Computed values

When electrons as charge carriers in MoBaON2 in C2221 is calculated with HSE06 + SOC, the S (300 K, doping 1e+18 cm⁻³) is -510 μV/K, the S (300 K, doping 1e+19 cm⁻³) is -313 μV/K, the S (300 K, doping 1e+20 cm⁻³) is -133 μV/K and the S (300 K, doping 1e+21 cm⁻³) is -36 μV/K.
When ZnCa2PN in P21/m is calculated with r2SCAN meta-GGA, the Fröhlich coupling constant α for electrons is 1.23, the electron polaron binding energy is 59 meV, the electron polaron effective mass is 1.1 m₀, the hole Fröhlich coupling constant is 0.922, the stabilisation energy of the hole polaron is 44 meV and the hole-polaron mass m_pol is 0.42 m₀.